Simulation summary

- intermetallic ZrTiNbGa (space group Cmm2): BEEF-vdW unit cell volume 146.6 Å³, number of atoms in the cell 8
- BaSrNBr (space group R3m): PET-OMAD-S (machine-learned potential) conventional cell volume (hexagonal axes, Z = 3) 308.6 Å³
- silver tantalum sulfide (Ag₃TaS₄) (space group P4̄3m): r2SCAN+rVV10 unit cell volume (Z = 1) 217.7 Å³
- calcium thallium nitride (Ca₂Tl₅N) (space group P3̄m1): r2SCAN+rVV10 volume of the unit cell 406.4 Å³, number of formula units Z 2
- BeZnTe2 (space group Pmn21): HSE06 hybrid DFT unit-cell volume 203.6 Å³, number of atoms in the cell 8, volume per atom 25.45 Å³
- zinc-blende InP (space group F-43m): PBEsol+D3(BJ) unit-cell volume 201.4 Å³, number of atoms in the cell 8
- NiBa₂SeO₆ (space group P6₃mc): r2SCAN+U volume of the conventional unit cell 264.6 Å³, number of formula units Z 2, volume per atom 13.23 Å³
- antifluorite sodium monoxide: r2SCAN+D3(BJ) unit cell volume (Z = 4) 161.5 Å³
- gallium germanide (Ga₃Ge₂) (space group R3̄m): rVV10 unit-cell volume (hexagonal axes) 303.9 Å³, number of atoms in the cell 15
- intermetallic NiYb (space group Pnma): DFT (PBEsol) volume of the conventional unit cell 151.8 Å³, number of formula units Z 4
- intermetallic CuPd₄In (space group Cmmm): r2SCAN meta-GGA unit cell volume 181.3 Å³, number of formula units Z 2
- Ga₂AsSb (space group P3m1): RPBE unit cell volume (4 atoms) 111.1 Å³